Ni2AuZn (space group Pmmn) by PBEsol => cell volume V 101.2 Å³, number of atoms in the cell 8, volume per atom 12.65 Å³
C6Cl2N2S4 (space group P21/c) by rVV10 => unit cell volume (Z = 2) 461.8 Å³, volume per atom 16.49 Å³
Pb3S2Se (space group I4/mmm) by PBE => unit cell volume (12 atoms) 335.7 Å³, volume per atom 27.97 Å³
Mg2Rh5BeB2 (space group P4/mbm) by r2SCAN => unit-cell volume 239.6 Å³, number of formula units Z 2
ScTiN (space group Pnma) by r2SCAN => unit cell volume (12 atoms) 171.0 Å³
NaGdF4 (space group P3) by PBE => cell volume V 235.3 Å³, number of atoms in the cell 18
NaCd2InSe4 (space group I-42m) by PBEsol => conventional cell volume (16 atoms) 467.9 Å³
CdAs2 (space group I4122) by PET-OMat-S (machine-learned potential) => cell volume V 319.6 Å³, number of atoms in the cell 12
Ni3AgAu2In6 (space group R-3) by HSE06 => conventional cell volume (hexagonal axes, Z = 3) 715.0 Å³
LiNiO2 (space group P-1) by r2SCAN+U+rVV10 => unit cell volume 97.92 Å³, number of formula units Z 3
Pt4Cu3Sb (space group I4/mmm) by r2SCAN => volume of the unit cell (16 atoms) 232.0 Å³
LiCl (space group P63mc) by r2SCAN0 => volume of the unit cell (Z = 2) 81.00 Å³, volume per atom 20.25 Å³
Sn5C2Si3 (space group Imm2) by vdW-DF2 => unit cell volume 515.0 Å³, number of formula units Z 2
WTi3 (space group P4/mmm) by PBEsol => conventional cell volume 64.76 Å³, number of formula units Z 1, volume per atom 16.19 Å³
CaFCl (space group P63/mmc) by PBE => unit-cell volume (Z = 2) 112.3 Å³
GeSi3O8 (space group Pmmm) by PBE => unit cell volume 101.1 Å³, number of formula units Z 1
ZrTi3Se8 (space group Cmmm) by MACE-MPA-0 (machine-learned potential) => cell volume V 585.8 Å³, number of atoms in the cell 24
MgCdPtO4 (space group Imma) by r2SCAN => cell volume 340.4 Å³, number of formula units Z 4
MnNi (space group P4/mmm) by vdW-DF-cx => unit-cell volume 22.36 Å³, number of formula units Z 1
1T-TiSe2 (space group P-3m1) by r2SCAN+D3(BJ) => cell volume V (3 atoms) 65.30 Å³
Nb3W4 (space group Cm) by optB88-vdW => unit-cell volume 235.0 Å³, number of formula units Z 2, volume per atom 16.78 Å³
Mn3FeZn2Al2 (space group Fmmm) by PET-OMat-S (machine-learned potential) => unit cell volume 421.0 Å³, number of formula units Z 4
AuIrS2 (space group R-3m) by MS-B86bl => unit cell volume (hexagonal axes) 230.5 Å³, number of formula units Z 3, volume per atom 19.21 Å³
PdCo3 (space group Pm-3m) by MACE-MPA-0 (machine-learned potential) => volume of the conventional unit cell (4 atoms) 48.63 Å³